Calculated properties

r2SCAN+rVV10 run on MnIrCl6 (space group C2, #5) finished: average spacing between adjacent layers = 5.687 Å